Computed values

## tetragonal NbTaTiC3 (I4mm)
RPBE results
conventional cell volume: 132.9 Å³
number of formula units Z: 2
volume per atom: 11.08 Å³

## Ni7CuIn4 (P-6m2)
MACE-MPA-0 (machine-learned potential) results
unit-cell volume (Z = 1): 171.3 Å³

## tetragonal AuNi9Sb2 (P4/mmm)
DFT-PBEsol results
unit-cell volume (Z = 1): 147.6 Å³
volume per atom: 12.30 Å³

## orthorhombic AgPtIr2W4 (Pmm2)
DFT-r2SCAN results
unit-cell volume (Z = 1): 122.2 Å³

## monoclinic InCuCl4 (P2/m)
DFT (LDA) results
unit cell volume (Z = 1): 127.0 Å³

## 9R copper
DFT (LDA) results
conventional cell volume (hexagonal axes): 98.06 Å³
number of atoms in the cell: 9

## Ti6In2S (P-62m)
DFT-r2SCAN results
unit-cell volume (Z = 1): 156.2 Å³

## AuAgSb4 (P2/m)
PET-OMAD-S (machine-learned potential) results
unit cell volume (6 atoms): 146.0 Å³

## triclinic Hg5CdS2Se4 (P1)
DFT-r2SCAN results
volume of the conventional unit cell (Z = 1): 338.5 Å³
volume per atom: 28.21 Å³

## rhombohedral La3O2S2 (R-3m)
DFT-PBE results
unit cell volume (hexagonal axes, 21 atoms): 453.2 Å³

## hexagonal WSTe (P-6m2)
HSE06+D3(BJ) results
cell volume: 117.9 Å³
number of atoms in the cell: 6

## C20Sb3O2F5 (P1)
DFT-r2SCAN results
unit cell volume: 420.0 Å³
number of atoms in the cell: 30

## orthorhombic GaInBSb3 (Imm2)
PET-MAD-S 1.6 (machine-learned potential) results
conventional cell volume: 320.2 Å³
number of formula units Z: 2

## monoclinic Co4Cr7TaAs12 (Pm)
DFT-PBE results
conventional cell volume (Z = 1): 360.0 Å³
volume per atom: 15.00 Å³

## tetragonal MoH (P4_2/mmc)
DFT-PBEsol results
volume of the unit cell (4 atoms): 37.01 Å³
volume per atom: 9.253 Å³

## Na2CaGd2O5 (Cmcm)
DFT-PBE results
unit cell volume (Z = 4): 576.0 Å³

## monoclinic CoSc2SiGe (C2/m)
DFT-r2SCAN results
cell volume: 326.7 Å³
number of atoms in the cell: 20

## trigonal AlAuTe2 (P-3m1)
MACE-MPA-0 (machine-learned potential) results
unit cell volume: 101.2 Å³
number of formula units Z: 1
volume per atom: 25.30 Å³

## orthorhombic Zr2GaSrN4 (Cmcm)
DFT-r2SCAN results
unit-cell volume (Z = 4): 425.0 Å³
volume per atom: 13.28 Å³

## orthorhombic cadmium telluride (CdTe) (Pnnm)
r2SCAN+rVV10 results
cell volume V: 271.6 Å³
number of atoms in the cell: 8
volume per atom: 33.95 Å³

## tetragonal Cs2K2SSe (P4mm)
MS2 results
cell volume V: 237.7 Å³
number of formula units Z: 1
volume per atom: 39.62 Å³

## orthorhombic tantalum dinitride (TaN2) (Pcca)
DFT-r2SCAN results
conventional cell volume (Z = 4): 118.9 Å³

## rhombohedral Ni2Tm5B3 (R-3m)
DFT-PBE results
unit cell volume (hexagonal axes): 564.3 Å³
number of atoms in the cell: 30

## WCo2 (Fd-3m)
EAM (force field) results
cell volume (24 atoms): 308.1 Å³
volume per atom: 12.84 Å³